First-principles data

At the r2SCAN meta-GGA level, BaIrTe3 (space group #14) shows a total magnetic moment of 0.00 μB/formula unit. According to r2SCAN+rVV10, PbO (space group #63) has a total spin moment of 0.00 μB per formula unit. At the DFT (PBEsol) level, L21 MnNi2Si shows a magnetic moment per formula unit of 3.73 μB. According to SCAN, VFe2ZnN (space group #123) (remark: not the ground state) has a net moment per formula unit of 5.71 μB. According to DFT (PBEsol), Tl2VCl5F (space group #107) (remark: other calculations of this phase find no net moment) has a magnetic moment per formula unit of 1.00 μB. According to PBE+rVV10L, Ca2CuFeO4 (space group #123) (remark: another spin order may be lower) has a magnetic moment per formula unit of 3.31 μB. According to r2SCAN+rVV10, SnTe2 (space group I4/mcm) has a total magnetization of 0.00 μB per formula unit. According to r2SCAN meta-GGA, LaScHfO5 (space group #62) has a magnetic moment per formula unit of 0.00 μB. At the vdW-DF3-opt2 level, NaV2O4 (space group #15) (remark: in its own antiferromagnetic order) shows a total magnetic moment per formula unit of 0.00 Bohr magnetons. According to r2SCAN meta-GGA, Mo8Re4CdSb2 (space group #139) has a total magnetic moment of 0.00 μB per formula unit. At the r2SCAN+U level, MgCrF5 (space group #19) shows a magnetic moment per formula unit of 3.00 μB. According to HSEsol, HgMo2Te4 (space group #164) has a total magnetic moment per formula unit of 0.00 μB.